Simulation summary

PET-OMAD-S (machine-learned potential) gives CsAgS (space group P63/mmc) a cell volume V of 168.2 Å³, a number of formula units Z of 2 and a volume per atom of 28.04 Å³.

DFT (r2SCAN) gives Na2HgS2 (space group Ibam) a cell volume V of 482.4 Å³ and a number of formula units Z of 4.

r2SCAN+rVV10 predicts that Ca2RhP (space group R3m) has a cell volume V (hexagonal axes, Z = 3) of 317.2 Å³.

r2SCAN+rVV10 gives Pb3CdS4 (space group P-43m) a cell volume V of 260.8 Å³ and a number of atoms in the cell of 8.

DFT (PBEsol) predicts that Sr2RuSnO6 (space group I4/m) has a cell volume V (20 atoms) of 252.7 Å³ and a volume per atom of 12.63 Å³.

DFT (PBEsol) predicts that V2Mo3 (space group R-3m) has a cell volume V (hexagonal axes, Z = 3) of 215.2 Å³.

DFT (LDA) predicts that ScHfCo2In (space group Cmmm) has a cell volume V (20 atoms) of 312.3 Å³.

SevenNet-l3i5 (machine-learned potential) gives LiAlO2 (space group Pna21) a cell volume V of 167.3 Å³, a number of formula units Z of 4 and a volume per atom of 10.46 Å³.

hybrid DFT (HSE06) gives Cu2ZnSiTe4 (space group Pc) a cell volume V (16 atoms) of 431.5 Å³ and a volume per atom of 26.97 Å³.

hybrid DFT (HSE06) predicts that TaW7 (space group P4/mmm) has a cell volume V of 128.3 Å³, a number of atoms in the cell of 8 and a volume per atom of 16.04 Å³.

DFT (LDA) predicts that zinc-blende GaP (space group F-43m) has a cell volume V (8 atoms) of 157.7 Å³.

DFT (PBEsol) predicts that SrTiP2O8 (space group P-3) has a cell volume V (12 atoms) of 151.4 Å³ and a volume per atom of 12.61 Å³.

hybrid DFT (HSE06) gives Cs2N3Br (space group P4/mbm) a cell volume V (Z = 2) of 345.2 Å³.

r2SCAN-L gives MnFe2Al (space group F-43m) (remark: not the ground state) a cell volume V (16 atoms) of 198.5 Å³.

SevenNet-l3i5 (machine-learned potential) predicts that VCoNi2 (space group P4/mmm) has a cell volume V (Z = 1) of 44.48 Å³.

PW91 predicts that Ag2CoMnO4 (space group I-4m2) has a cell volume V (Z = 2) of 188.8 Å³ and a volume per atom of 11.80 Å³.

DFT (LDA) gives InGa2AlP4 (space group Pm) a cell volume V of 168.2 Å³ and a number of atoms in the cell of 8.

DFT (PBEsol) gives Cu2SiO3 (space group Cmc21) a cell volume V of 311.9 Å³, a number of formula units Z of 4 and a volume per atom of 13.00 Å³.

r2SCAN+D3(BJ)-ATM predicts that HfZrS3Se (space group Cm) has a cell volume V (12 atoms) of 282.4 Å³.

DFT (PBEsol) predicts that Fe2PdB2 (space group P4/mbm) has a cell volume V of 93.16 Å³, a number of formula units Z of 2 and a volume per atom of 9.316 Å³.

DFT (r2SCAN) gives RbBeMnS3 (space group Cmcm) a cell volume V of 512.4 Å³, a number of formula units Z of 4 and a volume per atom of 21.35 Å³.

PET-OMAD-S (machine-learned potential) predicts that AgCuCd (space group Imma) has a cell volume V (12 atoms) of 196.0 Å³ and a volume per atom of 16.33 Å³.

r2SCAN+rVV10 predicts that K2Tl2PbCl6 (space group C2/m) has a cell volume V of 726.0 Å³ and a number of atoms in the cell of 22.

r2SCAN+rVV10 predicts that Cs2IrCl6 (space group I4/mmm) has a cell volume V (18 atoms) of 518.0 Å³.